Computed values

perovskite TaKO3 by SCAN (remark: doubtful) → hole effective mass (harmonic mean over directions) 1.485 m_0